compound  space group  functional  energy above hull [meV/atom]  cohesive energy [eV/atom]  states at Fermi level [per eV per atom]  unenhanced Sommerfeld coefficient [mJ/(mol K²)]  density [g/cm³]  formation energy with spin-orbit coupling [eV/atom]
Pd4SbP  Cmc21  r2SCAN meta-GGA  13  4.19  0.31  4.38  9.83  -0.463